Formula & Symmetry & Functional & Result \\
\hline
NiSi₃P₄ & P-43m & r²SCAN & unit-cell volume (Z = 1) 138.6 Å³ \\
Sn₁₁Ti₄TeO₃₂ & Fmmm & r2SCANh & unit cell volume 2241 Å³; number of atoms in the cell 192 \\